| Crystal | Space group | System | Theory | Result |
|---|---|---|---|---|
| Al₂AsIn₂P₃ | P3m1, trigonal | - | HSE | lowest ω_opt(Γ) (< 0 if imaginary) 49.94 cm-1 |
| SbTe₅ | P2/m, monoclinic | +3% (001) biaxial strain, out-of-plane dimension fixed | PET-OMAD-S (machine-learned potential) | lowest ω_opt(Γ) (< 0 if imaginary) -27.06 cm-1 |
| titanium aluminide | P4/mmm, tetragonal | fixed MnAl cell | GGA-PBEsol | lowest ω_opt(Γ) (< 0 if imaginary) 441.9 cm-1 |
| GaNaO₄Si | I4̄, tetragonal | - | GGA-PBEsol | lowest ω_opt(Γ) (< 0 if imaginary) 128.6 cm-1; orientationally averaged electronic relative permittivity ε_r,∞ 2.651; mean κ_lat (T = 300 K) 3.494 W/(m K); basal-plane (⊥ c) lattice thermal conductivity at room temperature 3.468 W/(m K); c-axis lattice thermal conductivity at room temperature 3.545 W/(m K); mean κ_lat of the monoisotopic crystal at room temperature 3.498 W/(m K) |